Formula	Functional	log10 of the coated area fraction on the slower surface
Ge(CF)2Cl2, 130 °C	B3LYP-D3(BJ) energies with OrbMol vibrations in transition-state theory and a hole-coating simulation	-3.70